lead iron hafnium oxide (PbFe2HfO6) [R3] was studied in DFT (PBE), where its net magnetic moment equals 0.00 μB per formula unit.
Fe7Pt6 [R-3m] was studied in DFT (PBEsol), where its net magnetic moment equals 20.16 μB per formula unit.